Calculated properties

- Na₂Ce₂USe₆ (C2/m): r²SCAN+rVV10 spacing between the uppermost valence band and the next one of like spin 0.58 eV, energy separation between the spin-up and spin-down valence-band maxima 0.02 eV
- Na₆OsO₆ (R3̄): DFT-r2SCAN spacing between the uppermost valence band and the next one of like spin 0.01 eV
- Li₃Nb₂VO₆ (C2/m): r²SCAN+U spacing between the uppermost valence band and the next one of like spin 0.01 eV
- Na₃TlPu₂Se₆ (C2/m): r²SCAN+rVV10 spacing between the uppermost valence band and the next one of like spin 0.00 eV
- Rb₃Ce₃NpS₈ (R3̄m): r²SCAN+rVV10 spacing between the uppermost valence band and the next one of like spin 0.00 eV, energy separation between the spin-up and spin-down valence-band maxima 2.02 eV
- Ba2AcNpO6 (P21/c): DFT-r2SCAN spacing between the uppermost valence band and the next one of like spin 0.00 eV
- wolframite-type FeVO4 (P2/c): r²SCAN+U spacing between the uppermost valence band and the next one of like spin 0.16 eV
- Li₂YPuTe₄ (P2/m): r²SCAN+rVV10 spacing between the uppermost valence band and the next one of like spin 0.17 eV
- Li3CuFe2O6 (C2/m): r²SCAN+U spacing between the uppermost valence band and the next one of like spin 0.02 eV
- NaTlFe₂Br₈ (C2/m): r²SCAN+U+rVV10 spacing between the uppermost valence band and the next one of like spin 0.01 eV
- Ca₂ScMoO₆ (C2/m): r²SCAN+U spacing between the uppermost valence band and the next one of like spin 1.60 eV
- Ac₃Tc₂O₁₀ (C2/m): DFT-r2SCAN spacing between the uppermost valence band and the next one of like spin 0.59 eV